{"compound": "SbN₂F₅", "space_group": "Immm", "method": "PBEsol+D3", "remark": "doubtful: it relaxed to a cell whose proportions differ from the given one's by over 8%", "formation energy [eV per atom]": -1.67}
{"compound": "aragonite-type lanthanum orthoborate", "method": "r2SCAN+rVV10", "formation energy [eV per atom]": -3.39}
{"compound": "Ca₄GeTeSe₄", "space_group": "I4/m", "method": "DFT (PBEsol)", "formation energy [eV per atom]": -1.58}
{"compound": "NaLiTb₂Se₄", "space_group": "Imma", "method": "DFT (r2SCAN)", "formation energy [eV per atom]": -1.97}
{"compound": "Ag6Au2Zn", "space_group": "C2/m", "method": "DFT (r2SCAN)", "formation energy [eV per atom]": -0.04}
{"compound": "VRuP2", "space_group": "Pmc21", "method": "DFT (r2SCAN)", "formation energy [eV per atom]": -0.73}
{"compound": "CuAl2-type dimolybdenum boride", "method": "DFT (r2SCAN)", "formation energy [eV per atom]": -0.33, "experimental value": "formation enthalpy = -106.8 kJ/mol (tetragonal)"}
{"compound": "Na₃TlCl₆", "space_group": "P3̄1c", "method": "r2SCAN+rVV10", "formation energy [eV per atom]": -1.67}